DFT results

- ferroelectric LN, hydrogen in an interstitial position (H_i): r2SCAN with HSE06 band edges (+1/0) charge transition level above the VBM 4.32 eV, (+1/0) charge transition level below the CBM 0.72 eV
- wurtzite-kesterite copper zinc silicon sulfide, zinc-site cobalt (CoZn): HSE06 (0/-1) charge transition level above the VBM 2.04 eV, (0/-1) charge transition level below the CBM 1.01 eV
- MoSe16W7 (space group #187), missing molybdenum atom (VMo): HSE06 (0/-1) charge transition level above the VBM 0.52 eV, (0/-1) charge transition level below the CBM 0.96 eV, (-1/-2) charge transition level above the VBM 1.13 eV
- 2H-molybdenum disulphide, missing sulfur atom (VS): DD-RSH-CAM (remark: The perfect crystal gains by a distortion that a defect or a carrier set off in another calculation, so it is probably unstable at 0 K, and these numbers are for the undistorted form) (0/-1) charge transition level above the VBM 0.82 eV, (0/-1) charge transition level below the CBM 0.57 eV